We ran the study of adsorption in HSE06+D4 (starting from r2SCAN's structures) on the (112) surface of W2CoB2 (Immm) and found that its adsorption energy of O by HSE06+D4 is -1.48 eV.